Simulation summary

compound; space group; case; functional; result
dittmarite-type KMgPO4·H2O(110) slab; -; terminated by H over O and O; DFT-r2SCAN; "energy of occupied surface states above the valence band maximum 0.52 eV; surface LUMO depth below the bulk conduction band minimum 0.34 eV; mean of the two principal surface stresses (tension positive) -0.2 N/m"
Zn3(HPO4)(SeO3)2·H2O(1-10) slab; P-1, triclinic; terminated by O over half a layer of O, half a layer of Se, H, half a layer of O, ZnSe, O and O; DFT-r2SCAN; "energy of occupied surface states above the valence band maximum 0.33 eV; mean of the two principal surface stresses (tension positive) 0.3 N/m"